DFT results

Q: What does r2SCAN give for AgPd₃Ba₂ in R-3m?
A: The unit cell volume (hexagonal axes) is 403.2 Å³, the number of atoms in the cell is 18 and the volume per atom is 22.40 Å³.

Task: estimate the r²SCAN+rVV10 result for boron subphosphide (B₆P) in R-3m.
Answer: unit cell volume (hexagonal axes) 365.4 Å³ and number of formula units Z 6

Q: What does PET-OMat-S (machine-learned potential) give for Ti₂Si₂MoC₅ in P3m1?
A: The unit cell volume (10 atoms) is 121.0 Å³ and the volume per atom is 12.10 Å³.

Task: estimate the PBE result for half-Heusler RhUSb.
Answer: unit cell volume 282.1 Å³ and number of atoms in the cell 12

Q: What does PBE give for Sn₂NiPt in P-3m1?
A: The unit cell volume (Z = 1) is 76.77 Å³.

Q: What does r²SCAN+rVV10 give for PtGaTaTe5 in C2/m?
A: The unit cell volume (Z = 16) is 3519 Å³.

Q: What does r²SCAN+U+rVV10 give for Mn₂Mg₂AsBr₅ in Cmmm?
A: The unit cell volume (20 atoms) is 486.4 Å³.

Q: What does r2SCAN give for Rb3SnBr6 in R-3?
A: The unit cell volume (hexagonal axes, 60 atoms) is 2485 Å³.

Task: estimate the HSE06 result for ZnPd₂Pt in Pmmm.
Answer: unit cell volume 58.77 Å³ and number of formula units Z 1

Q: What does r2SCAN give for Ni₄FeZr in F-43m?
A: The unit cell volume (Z = 4) is 301.0 Å³ and the volume per atom is 12.54 Å³.

Task: estimate the rev-vdW-DF2 result for Sn2AsBr in Pmn21.
Answer: unit cell volume 236.1 Å³ and number of formula units Z 2

Q: What does PBEsol give for In₃AlGa₂P₄As₂ in Cm?
A: The unit cell volume is 564.2 Å³, the number of formula units Z is 2 and the volume per atom is 23.51 Å³.

Q: What does PBE0 give for Rb2Ba(CO3)2 in R-3m?
A: The unit cell volume (hexagonal axes, 33 atoms) is 579.8 Å³ and the volume per atom is 17.57 Å³.

Q: What does MEAM (force field) give for wurtzite AlN in P63mc?
A: The unit cell volume is 41.76 Å³ and the number of atoms in the cell is 4.

Task: estimate the r2SCAN result for Ag₂Ca in Imma.
Answer: unit cell volume 276.5 Å³ and number of formula units Z 4

Q: What does PET-MAD-S 1.6 (machine-learned potential) give for TaMoSi₂ in R-3m?
A: The unit cell volume (hexagonal axes) is 193.9 Å³ and the number of formula units Z is 3.

Task: estimate the GFN1-xTB (tight binding) result for W₃NbS₈ in Cmcm.
Answer: unit cell volume (48 atoms) 807.8 Å³

Q: What does r2SCAN give for Ni₈LuCaB₂ in P6/mmm?
A: The unit cell volume is 143.4 Å³ and the number of atoms in the cell is 12.

Task: estimate the PBEsol result for HfSnSr₂O₆ in P4/mmm.
Answer: unit cell volume 135.8 Å³, number of atoms in the cell 10 and volume per atom 13.58 Å³

Task: estimate the r²SCAN+rVV10 result for HfGeS in P4/nmm.
Answer: unit cell volume 103.2 Å³, number of atoms in the cell 6 and volume per atom 17.20 Å³

Task: estimate the LDA result for GaIn₃Sb₄ in P-43m.
Answer: unit cell volume (8 atoms) 257.5 Å³

Q: What does PBE give for LiC6 in P6/mmm?
A: The unit cell volume is 60.55 Å³, the number of atoms in the cell is 7 and the volume per atom is 8.649 Å³.

Q: What does HSE12 give for Hf2Si in I4/mcm?
A: The unit cell volume (Z = 4) is 224.1 Å³.

Task: estimate the revPBE+D3 result for CuH in P63mc.
Answer: unit cell volume 29.76 Å³ and number of atoms in the cell 4

Q: What does PBE give for InBe₃PSb₂ in P-6m2?
A: The unit cell volume (7 atoms) is 140.2 Å³.

Task: estimate the PBEsol result for In3Al2P3As2 in R3m.
Answer: unit cell volume (hexagonal axes) 730.5 Å³ and number of atoms in the cell 30

Task: estimate the r2SCAN result for SnInAu₂Ba in I-4m2.
Answer: unit cell volume 263.0 Å³ and number of atoms in the cell 10

Q: What does PBE give for V10BGe6 in P-31m?
A: The unit cell volume is 228.3 Å³, the number of atoms in the cell is 17 and the volume per atom is 13.43 Å³.

Task: estimate the PET-OMat-S (machine-learned potential) result for wolframite-type NiMoO4 in P2/c.
Answer: unit cell volume 131.3 Å³ and number of formula units Z 2

Q: What does MS2 give for Al₅CuNiPt₂ in P3m1?
A: The unit cell volume (9 atoms) is 145.2 Å³.

Q: What does r2SCAN give for GaZn₅ in Amm2?
A: The unit cell volume (Z = 2) is 182.4 Å³.

Task: estimate the PBEsol result for MnCo8 in I4/mmm.
Answer: unit cell volume 192.0 Å³ and number of formula units Z 2